We ran DFT-r2SCAN on ZrRuIr2 [P4/mmm] and found that its N(E$_{F}$) with SOC is 0.99 per eV per atom and its E$_{coh}$ with spin-orbit coupling is 6.72 eV per atom. When Ag$_{4}$GeP$_{10}$ [R3m, no. 160] is calculated with DFT-r2SCAN (remark: metallic, and in good metals electrons carry most of the heat), the K/μ is 1.99, the v$_{l}$ is 5.01 km/s, the transverse acoustic velocity is 2.75 km/s, the mean sound speed is 3.07 km/s, the Debye temperature is 338 K and the glass limit of κ$_{lat}$ is 0.80 W/(m K). When Rh$_{2}$B [Fdd2, no. 43] is calculated with DFT-r2SCAN, the imaginary part of the dielectric constant due to interband transitions at 3 eV is 13 and the imaginary part of the dielectric constant due to interband transitions at 5 eV is 9.6. We ran r²SCAN + SOC on Ga2AlAsSe3 [Cm] and found that its valence-band spin splitting Δ$_{v}$ is 0.00 meV, its conduction-electron spin splitting is 0.00 meV and its conduction band spin splitting parameter α$_{c}$ is 0.29 eV Å. We ran DFT-PBEsol on BaIrPtO6 [P312] and found that its electronic density of states near the Fermi level (within about 0.2 eV) is 0.713 states/eV per atom, its degree of spin polarisation around E$_{F}$ is 9.51 % and its maximum local spin moment is 0.668 Bohr magnetons. When Pd$_{6}$Ag$_{5}$Bi [Immm, no. 71] is calculated with DFT-r2SCAN, the rigidity modulus is 37.2 GPa, the Young's modulus (Y) is 102 GPa, the lateral contraction ratio ν is 0.37, the mass density is 11.5 g/cm3, the bulk modulus of elasticity is 131 GPa and the Ranganathan–Ostoja-Starzewski anisotropy index is 2.5. When K$_{2}$AcRhO$_{5}$ [Immm, no. 71] is calculated with DFT-r2SCAN, the E$_{f}$ is -1.90 eV per atom. When BeTe (F-43m) is measured, the band gap is 2.8 eV (indirect). We ran GW (G0W0 from r²SCAN) on zinc blende beryllium telluride and found that its computed band gap is 3.26 eV. When Y$_{3}$VO$_{6}$ [R$\bar{3}$, no. 148] is calculated with r²SCAN+U and HSE06, the maximum polar LO phonon wavenumber is 665 cm⁻¹. We ran r²SCAN+rVV10 on non-crystalline Zn$_{23.2}$In$_{9.6}$Ga$_{7}$Sn$_{3.9}$O$_{56.1}$ (remark: a learned potential made the glass) and found that its isochoric specific heat capacity from harmonic phonons at 100 K is 0.202 J g⁻¹ K⁻¹, its isochoric specific heat capacity from harmonic phonons at 150 K is 0.290 J g⁻¹ K⁻¹, its isochoric specific heat capacity from harmonic phonons at 200 K is 0.356 J g⁻¹ K⁻¹, its isochoric specific heat capacity from harmonic phonons at 250 K is 0.404 J g⁻¹ K⁻¹, its isochoric specific heat capacity from harmonic phonons at 300 K is 0.439 J g⁻¹ K⁻¹ and its isochoric specific heat capacity from harmonic phonons at 400 K is 0.482 J g⁻¹ K⁻¹. When a nitrogen atom occupying a carbon lattice site (N$_{\mathrm{C}}$) in α-Al$_{4}$SiC$_{4}$ (site 2b at 1/3 2/3 0.98, in the growth that favours it most) is calculated with r²SCAN with HSE06 band edges (remark: further charges may be stable), the formation energy (E$_{F}$ = E$_{g}$/2) is -0.51 eV. When AgCuSbS$_{4}$ [Imma, no. 74] is calculated with DFT-HSE06, the computed band gap is 0.20 eV. We ran DFT-HSE06 on the Pb$_{4}$SSe$_{2}$Te (11$\bar{2}$0) surface [R3m, no. 160] (4.3 Å film) and found that its mean NN distance is 2.805 Å, its distance between the top and bottom atomic planes of the slab is 2.312 Å and its minimum distance between any two atoms is 2.701 Å. When PbY2I2 [R-3m] is calculated with r²SCAN+rVV10, the barycentre of the filled part of the I 5p band referenced to the valence band edge E$_{v}$ is -4.07 eV. When MnPdPt$_{4}$As [P4/mmm, no. 123] is calculated with DFT-r2SCAN, the elastic modulus c$_{11}$ is 281 GPa, the elastic modulus c$_{12}$ is 182 GPa, the elastic modulus c$_{13}$ is 155 GPa, the elastic modulus c$_{33}$ is 264 GPa, the elastic modulus c$_{44}$ is 72.0 GPa and the elastic modulus c$_{66}$ is 115 GPa. When Mg$_{2}$Hg$_{4}$Se$_{5}$S [Cm, no. 8] is calculated with DFT-r2SCAN, the electron effective mass m* is 0.07 m_e. We ran DFT-r2SCAN on Ca$_{2}$VO$_{4}$F [P2$_{1}$/c, no. 14] and found that its E$_{f}$ is -3.32 eV per atom. We ran MACE-MPA-0 (machine-learned potential) on Zn$_{3}$IrAu$_{2}$ [P4/mmm, no. 123] and found that its lowest zone-center optical phonon frequency (negative if imaginary) is 45.87 cm⁻¹. We ran DFT-r2SCAN on Ta$_{6}$Nb$_{2}$Au [C2/m, no. 12] and found that its CIE L* is 83, its CIELAB a* is 1, its b* is 8 and its C* is 8. When Pb$_{2}$AlBiO$_{6}$ [Fm$\bar{3}$m, no. 225] is calculated with DFT-r2SCAN, the electron effective mass m* is 0.24 m_e. When K$_{3}$TlCl$_{6}$ [P2$_{1}$/c, no. 14] is calculated with r²SCAN+rVV10, the bulk modulus B$_{0}$ is 19 GPa. When ScZrCu$_{6}$ [Pmm2, no. 25] is calculated with DFT-r2SCAN, the elastic modulus c$_{11}$ is 209 GPa, the elastic modulus c$_{12}$ is 88.7 GPa, the elastic modulus c$_{13}$ is 102 GPa, the elastic modulus c$_{22}$ is 189 GPa, the elastic modulus c$_{23}$ is 111 GPa and the elastic modulus c$_{33}$ is 184 GPa. We ran DFT-r2SCAN on La$_{2}$Ac$_{3}$Ni$_{2}$Pd$_{2}$In [P2/m, no. 10] and found that its total magnetic moment per atom is 0.00 μ_B/atom. We ran DFT-r2SCAN on a neutral oxygen vacancy (V$_{\mathrm{O}}$) in Ba$_{2}$Cu$_{2}$P$_{2}$Te$_{2}$O$_{13}$ [C2/c, no. 15] (site 8f at 0.14 0.19 0.93, O-rich) and found that its formation energy is 2.82 eV.